* TlFe3Te3 (P63/m, hexagonal): LDA unit cell volume 299.9 Å³, number of formula units Z 2
* SiSbSe3 (R-3, rhombohedral): PET-OMat-S+D3(BJ) (machine-learned potential) volume of the unit cell (hexagonal axes) 767.3 Å³, number of atoms in the cell 30
* Sr5GeAs2 (Pnma): r²SCAN cell volume V 1237 Å³, number of formula units Z 4
* Pt6B (C2/c, monoclinic): r²SCAN unit cell volume (28 atoms) 402.4 Å³
* SnO (Cmce, orthorhombic): r²SCAN+rVV10 volume of the unit cell (Z = 8) 282.1 Å³, volume per atom 17.63 Å³
* VCr2O6 (P42/mnm, tetragonal): r²SCAN unit cell volume 172.3 Å³, number of formula units Z 2, volume per atom 9.570 Å³
* CuSi (Immm, orthorhombic): PBEsol cell volume V 109.5 Å³, number of formula units Z 4
* InSc4N5 (I4/m, tetragonal): HISS+SOC conventional cell volume 228.8 Å³, number of formula units Z 2